Computed values

Formula, Space group, Theory, Plasma energy [eV], √⟨v_F²⟩ [×10⁵ m/s], Product of electrical resistivity ρ and carrier mean free path λ [×10⁻¹⁶ Ω m²], Minimum plasma frequency [eV], Maximum plasma frequency [eV], Product of resistivity and electron mean free path along the most favourable axis [×10⁻¹⁶ Ω m²]
CrMnRu4, #38, DFT (r2SCAN), 3.15, 2.44, 13.5, 2.77, 3.77, 9.52
MnGe2, #140, DFT (r2SCAN), 4.30, 4.84, 13.9, 4.23, 4.33, 13.6
Au2AgGa, #123, DFT (r2SCAN), 7.78, 12.4, 10.3, 7.28, 8.02, 9.94
CePd2In, P63/mmc, DFT (r2SCAN), 3.96, 4.48, 15.2, 2.98, 4.36, 12.8